Compound; Space group; Theory; Remark; Result
NbVSe4; P-6m2; DFT (LDA); -; "conventional cell volume 118.9 Å³; number of atoms in the cell 6"
BaTi2Se5; Cm; DFT-r2SCAN; -; "conventional cell volume 1612 Å³; number of atoms in the cell 64; volume per atom 25.19 Å³"
Nb6GaBi; Pm-3; N12; -; "conventional cell volume (Z = 1) 143.5 Å³; volume per atom 17.94 Å³"
Bi2Ti2O7; Fd-3m; DFT-r2SCAN; -; "conventional cell volume 1100 Å³; number of atoms in the cell 88"
ScCdInC2; P-4m2; DFT-PBEsol; -; conventional cell volume (5 atoms) 83.08 Å³
Ba6Ca6Mg(CO3)13; R3; DFT-r2SCAN; -; conventional cell volume (hexagonal axes, Z = 3) 2508 Å³
Ba2BiNbO6; Amm2; SevenNet-0 (machine-learned potential); -; conventional cell volume (20 atoms) 350.0 Å³
indium beta-alumina (InAl11O17); -; r2SCAN+rVV10; -; "conventional cell volume 616.6 Å³; number of atoms in the cell 58"
Mn3FeNi3O8; C2/m; PBE+U; -; "conventional cell volume 319.5 Å³; number of formula units Z 2; volume per atom 10.65 Å³"
YCrF5; P21/c; r2SCAN+U; -; "conventional cell volume 479.1 Å³; number of formula units Z 4"
Na2C2; I4/mmm; DFT-r2SCAN; -; "conventional cell volume 152.3 Å³; number of atoms in the cell 8"
HSbS2; C2/m; HSE06+D3(BJ); -; conventional cell volume (Z = 4) 313.7 Å³
LiLaSb2O7; I-4m2; MACE-MPA-0 (machine-learned potential); -; "conventional cell volume 315.9 Å³; number of atoms in the cell 22"
CsKLiP; R3m; DFT-r2SCAN; doubtful: two programs disagree under PBEsol; conventional cell volume (hexagonal axes, Z = 3) 439.3 Å³
Nb2IrAl3; P63/mmc; SevenNet-l3i5 (machine-learned potential); -; "conventional cell volume 188.7 Å³; number of formula units Z 2"
CrMoSi4C6; P3m1; DFT-PBEsol; -; "conventional cell volume 129.9 Å³; number of atoms in the cell 12"
GaAlN2; P3m1; PET-OMat-S+D3(BJ) (machine-learned potential); -; conventional cell volume (4 atoms) 43.82 Å³
Sn3O(PO4)3; P21/m; DFT-r2SCAN; -; conventional cell volume (38 atoms) 542.3 Å³
Mg3Nb2O8; C2/m; DFT-PBEsol; -; "conventional cell volume 306.5 Å³; number of formula units Z 2; volume per atom 11.79 Å³"
anti-rutile Ti2N; -; r2SCAN-L; -; conventional cell volume (6 atoms) 73.99 Å³
SrBaHf2O6; Fm-3m; DFT-PBEsol; -; "conventional cell volume 560.2 Å³; number of atoms in the cell 40"
GaPd6Te; P4/mmm; DFT (LDA); -; conventional cell volume (8 atoms) 119.5 Å³
PdSi15B8P8; C2; DFT-r2SCAN; -; conventional cell volume (Z = 2) 976.6 Å³
Cr3O4; P-1; r2SCAN+U; -; conventional cell volume (Z = 1) 75.95 Å³